Computed values

| Crystal | Symmetry | Method | Result |
|---|---|---|---|
| germanium | R-3m | vdW-DF3-opt2 | cell volume V (hexagonal axes, 3 atoms) 58.65 Å³ |
| Sr8Ti5Re3O24 | Pm-3m | r²SCAN+U | cell volume V (Z = 1) 487.6 Å³ |